Computed values

Q: What does DFT-LDA give for tetragonal CuAlSnSe$_4$ (space group I$\bar{4}$, #82)?
A: The conventional cell volume is 329.4 Å³ and the number of atoms in the cell is 14.

Q: What does DFT-LDA give for monoclinic InSnIBr$_2$ (space group C2/m, #12)?
A: The cell volume V is 678.9 Å³, the number of formula units Z is 4 and the volume per atom is 33.94 Å³.